r2SCAN+rVV10 run on BSe4Tl [C2/c] finished: nearest neighbours (B–Se) = 2.03 Å, nearest neighbours (Tl–Se) = 3.21 Å
r2SCAN+rVV10 run on CeCsF2Se [Cmcm] finished: nearest neighbours (Ce–F) = 2.21 Å, nearest neighbours (Cs–F) = 3.01 Å, nearest neighbours (Ce–Se) = 3.04 Å
r2SCAN run on S7Sc2Y3 [C2/m] finished: nearest neighbours (Sc–S) = 2.55 Å, nearest neighbours (Y–S) = 2.68 Å
r2SCAN+rVV10 run on C12H23NO4 [Cc] finished: nearest neighbours (H–O) = 1.04 Å, nearest neighbours (H–N) = 1.05 Å, nearest neighbours (C–H) = 1.09 Å, nearest neighbours (C–O) = 1.22 Å
r2SCAN+U+rVV10 run on Mn2AuBr8 [C2/m] finished: nearest neighbours (Au–Br) = 2.45 Å, nearest neighbours (Mn–Br) = 2.48 Å
r2SCAN+rVV10 run on BaSe4SiSr [P21/m] finished: nearest neighbours (Si–Se) = 2.26 Å, nearest neighbours (Sr–Se) = 3.15 Å, nearest neighbours (Ba–Se) = 3.21 Å
r2SCAN run on HPaRh2Ru [P4/mmm] finished: nearest neighbours (Rh–H) = 2.01 Å, nearest neighbours (Ru–H) = 2.07 Å, nearest neighbours (Pa–Ru) = 2.84 Å
r2SCAN+rVV10 run on Mg(ClO2)2·6H2O [P42/nmc] finished: nearest neighbours (H–O) = 0.97 Å, nearest neighbours (Cl–O) = 1.58 Å, nearest neighbours (Mg–O) = 2.03 Å
r2SCAN run on TiCoNi [P-3m1] finished: nearest neighbours (Ti–Co) = 2.43 Å, nearest neighbours (Ni–Ni) = 2.49 Å
r2SCAN run on Ga2HfPt4Y [P-6m2] finished: nearest neighbours (Pt–Ga) = 2.57 Å, nearest neighbours (Hf–Pt) = 2.84 Å, nearest neighbours (Y–Pt) = 2.94 Å
r2SCAN run on FeNbV [Imma] finished: nearest neighbours (V–Fe) = 2.47 Å, nearest neighbours (Nb–Fe) = 2.88 Å
r2SCAN+rVV10 run on AsBa2GaSn [P21/m] finished: nearest neighbours (Ga–As) = 2.38 Å, nearest neighbours (Ga–Sn) = 2.71 Å, nearest neighbours (Ba–As) = 3.13 Å
r2SCAN+rVV10 run on InP2S6 [R3] finished: nearest neighbours (P–S) = 2.01 Å, nearest neighbours (In–S) = 2.64 Å
r2SCAN+rVV10 run on K3LaPu2Se6 [C2/m] finished: nearest neighbours (Pu–Se) = 2.95 Å, nearest neighbours (La–Se) = 3.01 Å, nearest neighbours (K–Se) = 3.27 Å
r2SCAN run on Ca2InNi2 [Cmmm] finished: nearest neighbours (Ni–Ni) = 2.33 Å, nearest neighbours (Ni–In) = 2.70 Å, nearest neighbours (Ca–Ni) = 2.96 Å
r2SCAN+rVV10 run on Mg2In5Bi5 [C2/m] finished: nearest neighbours (Mg–Bi) = 2.97 Å, nearest neighbours (In–Bi) = 3.00 Å
r2SCAN run on Ba2CeYO6 [P21/c] finished: nearest neighbours (Ce–O) = 2.22 Å, nearest neighbours (Y–O) = 2.24 Å, nearest neighbours (Ba–O) = 2.70 Å
r2SCAN run on Ba5Sr5In2 [C2/m] finished: nearest neighbours (Sr–In) = 3.50 Å, nearest neighbours (Ba–In) = 3.69 Å, nearest neighbours (Ba–Sr) = 3.76 Å, nearest neighbours (Ba–Ba) = 4.00 Å
r2SCAN+rVV10 run on NbRb2Se3 [P-1] finished: nearest neighbours (Nb–Se) = 2.40 Å, nearest neighbours (Rb–Se) = 3.46 Å
r2SCAN run on HfRuSb [F-43m] finished: nearest neighbours (Hf–Ru) = 2.72 Å, nearest neighbours (Ru–Sb) = 2.72 Å
r2SCAN run on CaLa3Mg4 [Pmmm] finished: nearest neighbours (La–Mg) = 3.41 Å, nearest neighbours (Ca–Mg) = 3.43 Å
r2SCAN run on VHO [F-43m] finished: nearest neighbours (V–H) = 2.00 Å, nearest neighbours (V–O) = 2.00 Å
r2SCAN+rVV10 run on AlGaRb2Se4 [Fddd] finished: nearest neighbours (Al–Se) = 2.39 Å, nearest neighbours (Ga–Se) = 2.41 Å, nearest neighbours (Rb–Se) = 3.63 Å
r2SCAN run on IrNi6W [Fmmm] finished: nearest neighbours (Ni–Ni) = 2.46 Å, nearest neighbours (W–Ni) = 2.50 Å, nearest neighbours (Ni–Ir) = 2.53 Å